DFT results

MACE-MPA-0 (machine-learned potential) predicts that Sr$_{4}$Bi$_{2}$S (No. 139) has a conventional cell volume (14 atoms) of 539.4 Å³.

r2SCAN+rVV10 predicts that K$_{3}$AsS$_{4}$ (No. 62) has a conventional cell volume (Z = 4) of 880.0 Å³ and a volume per atom of 27.50 Å³.